{"formula": "Cu3La3Zn", "sg": "Cmcm, #63", "xc": "r2SCAN", "spectral reflectance R(λ) at 450 nm [%]": 57, "spectral reflectance R(λ) at 550 nm [%]": 67, "spectral reflectance R(λ) at 633 nm [%]": 67, "spectral reflectance R(λ) at 650 nm [%]": 68}
{"formula": "B2EuRh3", "sg": "P6/mmm, #191", "xc": "r2SCAN", "spectral reflectance R(λ) at 450 nm [%]": 42, "spectral reflectance R(λ) at 550 nm [%]": 50, "spectral reflectance R(λ) at 633 nm [%]": 54, "spectral reflectance R(λ) at 650 nm [%]": 54}
{"formula": "Ir5PdV2", "sg": "Amm2, #38", "xc": "r2SCAN", "spectral reflectance R(λ) at 450 nm [%]": 70, "spectral reflectance R(λ) at 550 nm [%]": 67, "spectral reflectance R(λ) at 633 nm [%]": 65, "spectral reflectance R(λ) at 650 nm [%]": 65}
{"formula": "Cu6NiZn5", "sg": "Immm, #71", "xc": "r2SCAN", "spectral reflectance R(λ) at 450 nm [%]": 52, "spectral reflectance R(λ) at 550 nm [%]": 74, "spectral reflectance R(λ) at 633 nm [%]": 80, "spectral reflectance R(λ) at 650 nm [%]": 81}
{"formula": "CuInNi2", "sg": "I4/mmm, #139", "xc": "r2SCAN", "spectral reflectance R(λ) at 450 nm [%]": 48, "spectral reflectance R(λ) at 550 nm [%]": 52, "spectral reflectance R(λ) at 633 nm [%]": 57, "spectral reflectance R(λ) at 650 nm [%]": 58}
{"formula": "In2TiZr9", "sg": "P4/mmm, #123", "xc": "r2SCAN", "spectral reflectance R(λ) at 450 nm [%]": 54, "spectral reflectance R(λ) at 550 nm [%]": 57, "spectral reflectance R(λ) at 633 nm [%]": 60, "spectral reflectance R(λ) at 650 nm [%]": 61}
{"formula": "Hf4In3Ti", "sg": "P4/mmm, #123", "xc": "r2SCAN", "spectral reflectance R(λ) at 450 nm [%]": 50, "spectral reflectance R(λ) at 550 nm [%]": 49, "spectral reflectance R(λ) at 633 nm [%]": 48, "spectral reflectance R(λ) at 650 nm [%]": 49}
{"formula": "Fe3Ni", "sg": "I4/mmm, #139", "xc": "r2SCAN", "spectral reflectance R(λ) at 450 nm [%]": 59, "spectral reflectance R(λ) at 550 nm [%]": 59, "spectral reflectance R(λ) at 633 nm [%]": 62, "spectral reflectance R(λ) at 650 nm [%]": 61}
{"formula": "C2GeNb4Zn", "sg": "P-6m2, #187", "xc": "r2SCAN", "spectral reflectance R(λ) at 450 nm [%]": 45, "spectral reflectance R(λ) at 550 nm [%]": 50, "spectral reflectance R(λ) at 633 nm [%]": 51, "spectral reflectance R(λ) at 650 nm [%]": 50}
{"formula": "AlSiW", "sg": "I4mm, #107", "xc": "r2SCAN", "spectral reflectance R(λ) at 450 nm [%]": 37, "spectral reflectance R(λ) at 550 nm [%]": 33, "spectral reflectance R(λ) at 633 nm [%]": 38, "spectral reflectance R(λ) at 650 nm [%]": 40}
{"formula": "RhSr2", "sg": "Pnma, #62", "xc": "r2SCAN", "spectral reflectance R(λ) at 450 nm [%]": 50, "spectral reflectance R(λ) at 550 nm [%]": 46, "spectral reflectance R(λ) at 633 nm [%]": 47, "spectral reflectance R(λ) at 650 nm [%]": 48}
{"formula": "BaBi2Cu2", "sg": "P4/nmm, #129", "xc": "r2SCAN+rVV10", "spectral reflectance R(λ) at 450 nm [%]": 51, "spectral reflectance R(λ) at 550 nm [%]": 47, "spectral reflectance R(λ) at 633 nm [%]": 44, "spectral reflectance R(λ) at 650 nm [%]": 42}
{"formula": "IrLa2Ni3", "sg": "R-3m, #166", "xc": "r2SCAN", "spectral reflectance R(λ) at 450 nm [%]": 54, "spectral reflectance R(λ) at 550 nm [%]": 49, "spectral reflectance R(λ) at 633 nm [%]": 54, "spectral reflectance R(λ) at 650 nm [%]": 57}
{"formula": "Al3Ge2Hf3Pt", "sg": "P-62m, #189", "xc": "r2SCAN", "spectral reflectance R(λ) at 450 nm [%]": 45, "spectral reflectance R(λ) at 550 nm [%]": 55, "spectral reflectance R(λ) at 633 nm [%]": 53, "spectral reflectance R(λ) at 650 nm [%]": 53}
{"formula": "AgAl9Ga2", "sg": "P4/mmm, #123", "xc": "r2SCAN", "spectral reflectance R(λ) at 450 nm [%]": 91, "spectral reflectance R(λ) at 550 nm [%]": 92, "spectral reflectance R(λ) at 633 nm [%]": 92, "spectral reflectance R(λ) at 650 nm [%]": 92}
{"formula": "Hf2Si2Zr", "sg": "P4/mbm, #127", "xc": "r2SCAN", "spectral reflectance R(λ) at 450 nm [%]": 44, "spectral reflectance R(λ) at 550 nm [%]": 48, "spectral reflectance R(λ) at 633 nm [%]": 51, "spectral reflectance R(λ) at 650 nm [%]": 51}
{"formula": "Sr2Rh2Al3", "sg": "C2/m", "xc": "r2SCAN", "spectral reflectance R(λ) at 450 nm [%]": 44, "spectral reflectance R(λ) at 550 nm [%]": 48, "spectral reflectance R(λ) at 633 nm [%]": 47, "spectral reflectance R(λ) at 650 nm [%]": 48}
{"formula": "B4CaRh", "sg": "Cmmm, #65", "xc": "r2SCAN", "spectral reflectance R(λ) at 450 nm [%]": 42, "spectral reflectance R(λ) at 550 nm [%]": 43, "spectral reflectance R(λ) at 633 nm [%]": 43, "spectral reflectance R(λ) at 650 nm [%]": 43}
{"formula": "Pt3Ti", "sg": "Pmmn, #59", "xc": "r2SCAN", "spectral reflectance R(λ) at 450 nm [%]": 62, "spectral reflectance R(λ) at 550 nm [%]": 58, "spectral reflectance R(λ) at 633 nm [%]": 56, "spectral reflectance R(λ) at 650 nm [%]": 55}
{"formula": "AlLa3Zn2", "sg": "P-3m1, #164", "xc": "r2SCAN", "spectral reflectance R(λ) at 450 nm [%]": 63, "spectral reflectance R(λ) at 550 nm [%]": 61, "spectral reflectance R(λ) at 633 nm [%]": 58, "spectral reflectance R(λ) at 650 nm [%]": 59}
{"formula": "In3La7", "sg": "Immm, #71", "xc": "r2SCAN", "spectral reflectance R(λ) at 450 nm [%]": 59, "spectral reflectance R(λ) at 550 nm [%]": 63, "spectral reflectance R(λ) at 633 nm [%]": 62, "spectral reflectance R(λ) at 650 nm [%]": 62}
{"formula": "Nb2PtTa3", "sg": "P4/mmm, #123", "xc": "r2SCAN", "spectral reflectance R(λ) at 450 nm [%]": 52, "spectral reflectance R(λ) at 550 nm [%]": 62, "spectral reflectance R(λ) at 633 nm [%]": 64, "spectral reflectance R(λ) at 650 nm [%]": 65}
{"formula": "IrRhZnZr", "sg": "F-43m, #216", "xc": "r2SCAN", "spectral reflectance R(λ) at 450 nm [%]": 38, "spectral reflectance R(λ) at 550 nm [%]": 50, "spectral reflectance R(λ) at 633 nm [%]": 52, "spectral reflectance R(λ) at 650 nm [%]": 56}
{"formula": "As2HfZr2", "sg": "P4/mbm, #127", "xc": "r2SCAN", "spectral reflectance R(λ) at 450 nm [%]": 44, "spectral reflectance R(λ) at 550 nm [%]": 46, "spectral reflectance R(λ) at 633 nm [%]": 49, "spectral reflectance R(λ) at 650 nm [%]": 50}